Simulation summary

Calculations on a random solid solution of NbAsP (26.7% P) (space group I4_1md) with r2SCAN meta-GGA yield an E_form of -0.87 eV atom⁻¹.
With r2SCAN meta-GGA, we obtain for TiTa6W5 (space group Immm) an E_form of -0.08 eV atom⁻¹.
With mBEEF, we obtain for Sn4AsI5 (space group C2/m) (remark: doubtful: it includes the strain energy of another functional's geometry) an E_form of -0.40 eV atom⁻¹.
Calculations on UPtGa (space group P-62m) with r2SCAN meta-GGA yield an E_form of -0.85 eV atom⁻¹.